{"formula": "monoclinic KBiPt2O6", "sg": "C2/m", "xc": "r2SCAN+rVV10", "crystal density [g/cc]": 7.16, "energy above the lowest-energy combination of other phases [meV/atom]": 192, "E_coh [eV/atom]": 4.18}
{"formula": "trigonal Ba2SrHg3", "sg": "P-3m1", "xc": "LDA", "V/N [Å3/atom]": 31.4}
{"formula": "monoclinic KCuCd3S4", "sg": "Cm", "xc": "r2SCAN", "crystal density [g/cc]": 4.33, "E_coh [eV/atom]": 3.00}
{"formula": "rhombohedral LiCdCl3", "sg": "R-3m", "xc": "HSE06", "calculated band gap [eV]": 4.15}
{"formula": "half-Heusler TiPdGe", "xc": "PBEsol", "min. optical phonon freq. at Γ (imag. as negative) [cm^-1]": 208.0, "κ_l,avg (300 K) [W/m·K]": 28.70, "directionally averaged lattice thermal conductivity at room temperature without isotope scattering [W/m·K]": 30.56, "mean electronic dielectric constant ε_∞": 21.58, "n_avg (long-wavelength limit, mean over directions)": 4.646, "n_e − n_o": 0.000}
{"formula": "LiMgN", "sg": "Pnma", "xc": "r2SCAN+rVV10", "net magnetic moment μ [μB per atom]": 0.00}
{"formula": "tetragonal HfWN", "sg": "P4/nmm", "xc": "r2SCAN", "V/N [Å3/atom]": 13.2}
{"formula": "L12 hafnium trialuminide", "xc": "LAK", "remark": "doubtful", "D(E) averaged from about 0.2 eV below to about 0.2 eV above E_F [states/eV per atom]": 0.441, "mean magnitude of the group velocity on the Fermi surface [10⁵ m/s]": 7.961}
{"formula": "ZrSeTe", "sg": "P3m1", "case": "sheet, 1 layer", "xc": "PBE+D3(BJ)", "energy of cleavage [J m⁻²]": 0.49}
{"formula": "TiNiSi-type LaPtSn", "xc": "PBE", "crystal density [g/cc]": 10.25, "energy above the lowest-energy combination of other phases [meV/atom]": 25, "E_coh [eV/atom]": 5.36, "electronic density of states at the Fermi level N(E_F) [per eV per atom]": 0.77}
{"formula": "tetragonal NH4AgMoS4", "sg": "I-4", "xc": "the Bethe-Salpeter equation (on r2SCAN's bands)", "total oscillator strength of the lowest bright exciton [per nm³]": 0.64, "E(S_1) − E(T_1) [meV]": 210.4, "oscillator strength f of the lowest-energy bright exciton, maximized over light polarization [per nm³]": 1.0, "BSE binding energy of the lowest singlet exciton [eV]": 0.724, "energy of the first bright exciton relative to the lowest singlet [meV]": 191}
{"formula": "MnSiF6", "sg": "P312", "xc": "r2SCAN+U", "largest site-resolved magnetic moment [Bohr magnetons]": 4.31, "saturation magnetic polarisation J_s [T]": 0.00, "energy gain of the FM state over the most stable alternative spin configuration [meV per magnetic atom]": -1}
{"formula": "BeB2Te4", "sg": "I-4", "xc": "G0W0 with spin-orbit coupling", "calculated band gap [eV]": 1.54}
{"formula": "monoclinic TaAs2 (tantalum diarsenide)", "sg": "C2/m", "xc": "r2SCAN+rVV10", "net magnetic moment μ [μB per atom]": 0.00}
{"formula": "β-tellurium monoiodide", "sg": "C2/m", "xc": "r2SCAN+rVV10, averaged at 300 K", "mean hole effective mass m_h* [m_e]": 0.71}
{"formula": "tetragonal Mn4NiPt3", "sg": "P4/mmm", "xc": "PBE", "largest site-resolved magnetic moment [Bohr magnetons]": 3.53, "saturation magnetic polarisation J_s [T]": 0.00, "Fermi-level spin polarization magnitude [%]": 0.0, "energy gain of the FM state over the most stable alternative spin configuration [meV per magnetic atom]": -316}
{"formula": "tetragonal KBiF6 (potassium hexafluorobismuthate)", "sg": "P42/mcm", "xc": "PBE", "net magnetic moment μ [μB per atom]": 0.00}
{"formula": "monoclinic Li6BeO4", "sg": "C2/c", "xc": "r2SCAN", "crystal density [g/cc]": 2.21, "E_coh [eV/atom]": 4.36}
{"formula": "monoclinic TiReO4", "sg": "C2/m", "xc": "r2SCAN", "largest site-resolved magnetic moment [Bohr magnetons]": 0.78, "saturation magnetic polarisation J_s [T]": 0.00, "energy gain of the FM state over the most stable alternative spin configuration [meV per magnetic atom]": -117}
{"formula": "CsBiO2", "sg": "P21/c", "xc": "r2SCAN", "formation energy from the elements [eV/atom]": -1.41}
{"formula": "cubic Mn2RhPd", "sg": "Fm-3m", "xc": "PBE", "net magnetic moment μ [μB per atom]": 0.00}
{"formula": "tetragonal BaTe2 (barium ditelluride)", "sg": "I4/mcm", "xc": "r2SCAN", "crystal density [g/cc]": 5.49, "energy above the lowest-energy combination of other phases [meV/atom]": -16}
{"formula": "NiF3", "sg": "R-3", "xc": "r2SCAN+U", "crystal density [g/cc]": 4.49, "energy above the lowest-energy combination of other phases [meV/atom]": -94}
{"formula": "hexagonal YIr2", "sg": "P63/mmc", "xc": "r2SCAN", "root-mean-square band velocity at E_F [10⁵ m/s]": 3.19}